Computed values

formula	space group	system	functional	remark	result
Li4PtTiO6	C2	-	r²SCAN	-	hole effective mass at 6° from the c* axis 2.4 m₀; mh* along b 4.1 m₀; hole effective mass at 6° from the a axis 4.9 m₀
CoHfF6	C2/m	-	r²SCAN+U+rVV10	-	E_hull 100 meV/atom; ρ_calc 5.60 g/cm^3; SOC-corrected formation energy -3.336 eV per atom
CsPrGeI6	P312	-	r²SCAN+rVV10 shifted to the HSE06 gap	4f levels left out	photon energy at which the direct absorption coefficient reaches 1 μm⁻¹ 3.48 eV; calculated absorption edge offset above Eg 0.01 eV; photon energy at which the direct absorption coefficient reaches 10 μm⁻¹ 3.55 eV; direct absorption coefficient at 589 nm 0.00 per μm; limiting efficiency of a 0.5-micrometre-thick solar cell based on the direct absorption spectrum 1.3 %
breyite (calcium metasilicate)	P-1	p-type transport	HSE06+SOC	-	Seebeck coefficient (1e+18 cm⁻³ doping, 300 K) 713 μV/K; Seebeck coefficient (1e+19 cm⁻³ doping, 300 K) 514 μV/K; Seebeck coefficient (1e+20 cm⁻³ doping, 300 K) 316 μV/K; Seebeck coefficient (1e+21 cm⁻³ doping, 300 K) 116 μV/K
C15H17ClN2O	P-1	-	r²SCAN+rVV10	-	mean net atomic charge of C from Bader analysis 0.11 e; mean net atomic charge of H from Bader analysis 0.18 e; mean net atomic charge of O from Bader analysis -1.23 e; mean net atomic charge of N from Bader analysis -1.35 e; mean net atomic charge of Cl from Bader analysis -0.77 e
CuAuGa2Te4	I-4	-	HSE06	-	calculated band gap 0.92 eV
TlCdI3 (thallium cadmium triiodide)	Pnma	-	r²SCAN+rVV10	-	mean net atomic charge of Tl from Bader analysis 0.63 e; mean net atomic charge of Cd from Bader analysis 0.90 e; mean net atomic charge of I from Bader analysis -0.51 e
Ba4AmIr3O12	C2/m	-	r²SCAN	-	mean atomic volume 14.7 A^3/atom
Ba2MnAs2	Ibam	at 300 K	r²SCAN+rVV10	-	median mean free path Λ of thermal energy carriers 25 nm; median group velocity of heat-carrying phonons 1.8 km/s; κ-weighted median phonon relaxation time 11 ps
YAl3N4	Cm	oxygen atom occupying a nitrogen lattice site, site 2a at 0.57 0 0.27, in the growth that favours it most	r²SCAN with HSE06 band edges	further charges may be stable	ΔEf(q = +1) with the Fermi energy at the VBM -2.64 eV; ΔEf(q = -1) with the Fermi energy at the VBM 4.53 eV
Zr3Se2	I4/mmm	-	r²SCAN+rVV10	-	L* (CIELAB colour) 69; CIE 1976 a* coordinate 1; b* 8; chroma in the CIE L*a*b* colour space 8
HfTa2Fe3	P4/mmm	-	mBEEF	-	net magnetic moment μ 0.38 μB/atom
Hf3TiN	C2/m	-	r²SCAN	-	Bader volume averaged over Hf sites 20.8 Å³; Bader volume averaged over Ti sites 14.4 Å³; Bader volume averaged over N sites 11.4 Å³
ordered Mg0.75Zn0.25O	Cmmm	antisite zinc on the magnesium sublattice, site 2a at 0 0 0	r²SCAN with HSE06 band edges	-	(1+/0) CTL above the VBM 0.80 eV; (1+/0) CTL below the CBM 4.49 eV
Bi2FeO6	P42/mnm	-	r²SCAN+U	-	plasma frequency ωp 2.36 eV; root-mean-square Fermi velocity 3.70 ×10⁵ m/s; product of electrical resistivity ρ and carrier mean free path λ 35.0 ×10⁻¹⁶ Ω m²; smallest intraband plasma frequency 2.22 eV; maximum Drude plasma frequency 2.43 eV; resistivity scaling figure of merit ρλ for the best axis 33.2 ×10⁻¹⁶ Ω m²
Ti2Ta2Nb2C3	C2/m	+1.5% uniaxial strain along [100]	PBEsol	-	N(E) within ~0.2 eV of EF 0.556 states/eV per atom; E_strained − E_unstrained 1.209 meV/atom; stress along the uniaxial loading direction (positive for tension) 1.732 GPa
Rb2KCrBr6	P21/c	-	r²SCAN+U+rVV10	-	net magnetic moment μ 0.30 μB/atom
TaCrSi	P-62m	-	r²SCAN	-	mean net atomic charge of Ta from Bader analysis 1.03 e; mean net atomic charge of Cr from Bader analysis 0.22 e; mean net atomic charge of Si from Bader analysis -1.25 e
Nb2Ni3Cu	P63/mmc	-	r²SCAN	-	size of the Ni NMR quadrupolar coupling CQ 3.58 MHz; highest-frequency Ni NQR line 1.81 MHz; Vzz(Cu) -2.87 ×10²¹ V/m²; Cu-site field-gradient asymmetry parameter 0.00; size of the Cu NMR quadrupolar coupling CQ 15.3 MHz; highest-frequency Cu NQR line 7.65 MHz
RhPt3Al	Cmcm	-	r²SCAN	-	shortest Pt–Al distance 2.62 Å; shortest Rh–Pt distance 2.69 Å
K2Cd(SeO3)2	R-3m	-	r²SCAN	-	ν of the strongest IR band 730 cm-1; intensity of the strongest IR band 2916 km/mol; combined IR intensity of all vibrational modes 4479 km/mol; highest polar LO phonon frequency 822 cm-1
Ca3PdPt2	Cmmm	-	r²SCAN	-	ρλ product along the least favorable axis 27.3 ×10⁻¹⁶ Ω m²
SrPd4BiAs2	P4/mmm	-	r²SCAN	-	Re(ε) at 633 nm -1.7; dielectric loss factor ε″ at 633 nm wavelength 11
CsPa2S5	Immm	-	r²SCAN+rVV10	-	centre of gravity of the occupied S 3p states with respect to the Fermi energy -3.48 eV